Q: What does r2SCAN meta-GGA give for AgTaMoO6 in P-31c?
A: The electron density of states mass is 2.9 m_e, the effective density of conduction states at 300 K is 1.3e+20 per cm³, the distance to the next conduction band is 0.06 eV, the hole mass is 1.1 m_e, the hole density of states mass is 2.6 m_e and the effective density of valence states at 300 K is 1.1e+20 per cm³.

Q: What does r2SCAN+U give for Zn3Co3(AsO4)4 in No. 14?
A: The electron density of states mass is 0.39 m_e, the effective density of conduction states at 300 K is 6.1e+18 per cm³, the distance to the next conduction band of its spin is 0.41 eV, the hole mass is 27 m_e, the hole density of states mass is 14 m_e and the effective density of valence states at 300 K is 1.3e+21 per cm³.

Q: What does r2SCAN+rVV10 give for cubic antiperovskite Sr3BiN?
A: The electron density of states mass is 0.48 m_e, the effective density of conduction states at 300 K is 8.5e+18 per cm³, the distance to the next conduction band is 0.00 eV, the hole mass is 0.40 m_e, the hole density of states mass is 0.72 m_e and the effective density of valence states at 300 K is 1.5e+19 per cm³.

Task: estimate the r2SCAN meta-GGA result for CaMgF4 in No. 125.
Answer: electron density of states mass 0.56 m_e, effective density of conduction states at 300 K 1e+19 per cm³, distance to the next conduction band 1.75 eV, hole mass 11 m_e, hole density of states mass 24 m_e and effective density of valence states at 300 K 3e+21 per cm³

Q: What does r2SCAN meta-GGA give for KF2 in No. 5?
A: The electron density of states mass is 22 m_e, the effective density of conduction states at 300 K is 2.5e+21 per cm³, the distance to the next conduction band of its spin is 0.00 eV, the distance to the conduction bottom of the other spin is 0.06 eV, the hole mass is 16 m_e and the hole density of states mass is 13 m_e.

Q: What does r2SCAN+rVV10 give for C7H5Br2NO2 in No. 2?
A: The electron density of states mass is 14 m_e, the effective density of conduction states at 300 K is 1.3e+21 per cm³, the distance to the next conduction band is 0.00 eV, the hole mass is 3.6 m_e, the hole density of states mass is 3.3 m_e and the effective density of valence states at 300 K is 1.5e+20 per cm³.

Task: estimate the r2SCAN+rVV10 result for EuYAuTe3 in No. 63.
Answer: electron density of states mass 0.55 m_e, effective density of conduction states at 300 K 1e+19 per cm³, distance to the next conduction band of its spin 0.08 eV, distance to the conduction bottom of the other spin 0.14 eV, hole mass 6.8 m_e and hole density of states mass 4.4 m_e

Q: What does r2SCAN+U give for Rb3Ce(BO3)2 in P-3m1?
A: The electron density of states mass is 0.44 m_e, the effective density of conduction states at 300 K is 7.4e+18 per cm³, the distance to the next conduction band of its spin is 0.80 eV, the distance to the conduction bottom of the other spin is 0.03 eV, the hole density of states mass is 27 m_e and the effective density of valence states at 300 K is 3.5e+21 per cm³.

Q: What does r2SCAN+U give for V2O3F in No. 38?
A: The electron density of states mass is 3.3 m_e, the effective density of conduction states at 300 K is 1.5e+20 per cm³, the distance to the next conduction band of its spin is 0.61 eV, the distance to the conduction bottom of the other spin is 1.34 eV, the hole mass is 2.2 m_e and the hole density of states mass is 1.5 m_e.

Q: What does r2SCAN meta-GGA give for LiInGa2F8 in P-3?
A: The electron density of states mass is 0.70 m_e, the effective density of conduction states at 300 K is 1.5e+19 per cm³, the distance to the next conduction band is 1.68 eV, the hole mass is 4.4 m_e, the hole density of states mass is 7.9 m_e and the effective density of valence states at 300 K is 5.6e+20 per cm³.

Q: What does r2SCAN+rVV10 give for Cs3Tm2YS6 in No. 12?
A: The electron density of states mass is 1.1 m_e, the effective density of conduction states at 300 K is 3.1e+19 per cm³, the distance to the next conduction band is 0.60 eV, the hole mass is 0.98 m_e, the hole density of states mass is 1.9 m_e and the effective density of valence states at 300 K is 6.6e+19 per cm³.

Task: estimate the r2SCAN meta-GGA result for FrF3 in No. 19.
Answer: electron density of states mass 24 m_e, effective density of conduction states at 300 K 3e+21 per cm³, distance to the next conduction band 0.00 eV, hole mass 29 m_e, hole density of states mass 26 m_e and effective density of valence states at 300 K 3.4e+21 per cm³

Task: estimate the r2SCAN meta-GGA result for ZnSbAsO6 in P-31c.
Answer: electron density of states mass 0.27 m_e, effective density of conduction states at 300 K 3.5e+18 per cm³, distance to the next conduction band 1.93 eV, hole mass 4.6 m_e, hole density of states mass 13 m_e and effective density of valence states at 300 K 1.2e+21 per cm³

Q: What does r2SCAN+U give for farringtonite-type cobalt phosphate in No. 14?
A: The electron density of states mass is 18 m_e, the effective density of conduction states at 300 K is 1.9e+21 per cm³, the distance to the next conduction band of its spin is 0.00 eV, the hole mass is 8.2 m_e, the hole density of states mass is 7.3 m_e and the effective density of valence states at 300 K is 5e+20 per cm³.

Task: estimate the r2SCAN+U result for Ba3CoO4 in No. 15.
Answer: electron density of states mass 5.9 m_e, effective density of conduction states at 300 K 3.6e+20 per cm³, distance to the next conduction band of its spin 0.00 eV, distance to the conduction bottom of the other spin 0.08 eV, hole mass 6.1 m_e and hole density of states mass 4.6 m_e

Q: What does r2SCAN+U+rVV10 give for RbCoVCl6 in No. 5?
A: The electron density of states mass is 6.1 m_e, the effective density of conduction states at 300 K is 3.8e+20 per cm³, the distance to the next conduction band of its spin is 1.26 eV, the distance to the conduction bottom of the other spin is 1.22 eV, the hole mass is 8.8 m_e and the hole density of states mass is 4.3 m_e.

Task: estimate the r2SCAN+rVV10 result for C4H12N4O7Zn in P-1.
Answer: electron density of states mass 13 m_e, effective density of conduction states at 300 K 1.2e+21 per cm³, distance to the next conduction band 0.03 eV, hole mass 7.5 m_e, hole density of states mass 6.8 m_e and effective density of valence states at 300 K 4.5e+20 per cm³

Q: What does r2SCAN+rVV10 give for K2In2Te3 in No. 12?
A: The electron density of states mass is 0.25 m_e, the effective density of conduction states at 300 K is 3.2e+18 per cm³, the distance to the next conduction band is 1.05 eV, the hole mass is 0.80 m_e, the hole density of states mass is 1.3 m_e and the effective density of valence states at 300 K is 3.9e+19 per cm³.

Q: What does r2SCAN+rVV10 give for TlInGa2Br8 in I-4m2?
A: The electron density of states mass is 2.6 m_e, the effective density of conduction states at 300 K is 1.1e+20 per cm³, the distance to the next conduction band is 0.09 eV, the hole mass is 1.3 m_e, the hole density of states mass is 2.7 m_e and the effective density of valence states at 300 K is 1.1e+20 per cm³.

Q: What does r2SCAN meta-GGA give for Pr2ZrSe5 in Pnma?
A: The electron density of states mass is 0.65 m_e, the effective density of conduction states at 300 K is 1.3e+19 per cm³, the distance to the next conduction band is 0.36 eV, the hole mass is 0.54 m_e, the hole density of states mass is 0.53 m_e and the effective density of valence states at 300 K is 9.7e+18 per cm³.

Task: estimate the r2SCAN meta-GGA result for NaBa2IO6 in No. 225.
Answer: electron density of states mass 0.52 m_e, effective density of conduction states at 300 K 9.5e+18 per cm³, distance to the next conduction band 2.30 eV, hole mass 2.9 m_e, hole density of states mass 8.8 m_e and effective density of valence states at 300 K 6.5e+20 per cm³

Task: estimate the r2SCAN meta-GGA result for KGa3 in No. 119.
Answer: electron density of states mass 3.0 m_e, effective density of conduction states at 300 K 1.3e+20 per cm³, distance to the next conduction band 0.36 eV, hole mass 0.24 m_e, hole density of states mass 2.1 m_e and effective density of valence states at 300 K 7.9e+19 per cm³

Task: estimate the r2SCAN meta-GGA result for BaNbF6 in No. 2.
Answer: electron density of states mass 12 m_e, effective density of conduction states at 300 K 1e+21 per cm³, distance to the next conduction band of its spin 0.01 eV, hole mass 50 m_e, hole density of states mass 27 m_e and effective density of valence states at 300 K 3.5e+21 per cm³

Q: What does r2SCAN+rVV10 give for AuScSe2 in No. 166?
A: The electron density of states mass is 0.71 m_e, the effective density of conduction states at 300 K is 1.5e+19 per cm³, the distance to the next conduction band is 0.87 eV, the hole mass is 0.42 m_e, the hole density of states mass is 0.65 m_e and the effective density of valence states at 300 K is 1.3e+19 per cm³.